DFT results

Au4SrAs2 [R-3m, no. 166] by r²SCAN => cell volume (hexagonal axes, Z = 3) 443.6 Å³